crystal; symmetry; functional; result
tetragonal CaZnAl₃; I4mm; r2SCAN; ρλ along the worst axis 64.5 ×10⁻¹⁶ Ω m²
tetragonal PrAuSb₂; P4/nmm; r2SCAN+rVV10; ρλ along the worst axis 68.4 ×10⁻¹⁶ Ω m²
orthorhombic SrIrAl₃; Imma; r2SCAN; ρλ along the worst axis 62.1 ×10⁻¹⁶ Ω m²
trigonal RhSn₄; P3₁21; r2SCAN; ρλ along the worst axis 48.8 ×10⁻¹⁶ Ω m²
MgAu5Zn; P4/mmm; r2SCAN; ρλ along the worst axis 11.8 ×10⁻¹⁶ Ω m²
tetragonal CaPd₂PtB; P4mm; r2SCAN; ρλ along the worst axis 22.8 ×10⁻¹⁶ Ω m²
Zr3Ni2PtZn3; P-62m; r2SCAN; ρλ along the worst axis 18.1 ×10⁻¹⁶ Ω m²
orthorhombic Sr₃Zn₉Ga₂; Immm; r2SCAN; ρλ along the worst axis 23.1 ×10⁻¹⁶ Ω m²
hexagonal HfTaCAs; P6₃mc; r2SCAN; ρλ along the worst axis 44.9 ×10⁻¹⁶ Ω m²
tetragonal Mn₂CuSb₃; P4̄m2; r2SCAN; ρλ along the worst axis 20.9 ×10⁻¹⁶ Ω m²
tetragonal Mg₄NiRh₅; P4/mmm; r2SCAN; "ρλ along the worst axis 17.1 ×10⁻¹⁶ Ω m²; spin polarization P of the electric current 18 %"
monoclinic TaFe₂B₂; P2₁/m; r2SCAN; "ρλ along the worst axis 24.6 ×10⁻¹⁶ Ω m²; spin polarization P of the electric current 11 %"
monoclinic Ba₅CaAu₄; C2/m; r2SCAN; ρλ along the worst axis 45.6 ×10⁻¹⁶ Ω m²
rhombohedral La₂AuAl₆Si₄; R3̄m; r2SCAN; ρλ along the worst axis 115 ×10⁻¹⁶ Ω m²
Ba8RhPdAu2; P2/m; r2SCAN; ρλ along the worst axis 59.7 ×10⁻¹⁶ Ω m²
trigonal Ba₂Ni₃CuSi₂; P3m1; r2SCAN; ρλ along the worst axis 110 ×10⁻¹⁶ Ω m²
tetragonal YPt₂In₇; I4/mmm; r2SCAN; ρλ along the worst axis 22.9 ×10⁻¹⁶ Ω m²
orthorhombic Y₄AlSi₃; Pmm2; r2SCAN; ρλ along the worst axis 68.2 ×10⁻¹⁶ Ω m²
Sc2Co3Si; P63/mmc; r2SCAN; ρλ along the worst axis 37.9 ×10⁻¹⁶ Ω m²
tetragonal TiRh₃Ga₂; P4/mmm; r2SCAN; ρλ along the worst axis 16.0 ×10⁻¹⁶ Ω m²
orthorhombic NiTi₆N₄; Cmcm; r2SCAN; ρλ along the worst axis 25.4 ×10⁻¹⁶ Ω m²
rhombohedral MoPd₂Au; R3̄m; r2SCAN; ρλ along the worst axis 13.2 ×10⁻¹⁶ Ω m²
monoclinic Sr₃PtAg₃; C2/m; r2SCAN; ρλ along the worst axis 34.0 ×10⁻¹⁶ Ω m²
monoclinic LiPa₂O₅; C2/c; r2SCAN; "ρλ along the worst axis 424 ×10⁻¹⁶ Ω m²; spin polarization P of the electric current 100 %"
SrNiIrSn2; I-4m2; r2SCAN; ρλ along the worst axis 18.9 ×10⁻¹⁶ Ω m²
LaRuPO; P4/nmm; r2SCAN; ρλ along the worst axis 215 ×10⁻¹⁶ Ω m²
monoclinic Sr₅C₄S; Cm; r2SCAN; ρλ along the worst axis 172 ×10⁻¹⁶ Ω m²
Sr3Ca4Sn3N2; Cmmm; r2SCAN; ρλ along the worst axis 606 ×10⁻¹⁶ Ω m²
hexagonal ZnBi; P6₃/mmc; r2SCAN+rVV10; ρλ along the worst axis 12.3 ×10⁻¹⁶ Ω m²
trigonal Pd₂SnS₃; P3̄m1; r2SCAN; "ρλ along the worst axis 28.3 ×10⁻¹⁶ Ω m²; spin polarization P of the electric current -15 %"
SrAuSn; Pnma; r2SCAN; ρλ along the worst axis 116 ×10⁻¹⁶ Ω m²
Ba2Bi4Sb; I4/mmm; r2SCAN+rVV10; ρλ along the worst axis 23.2 ×10⁻¹⁶ Ω m²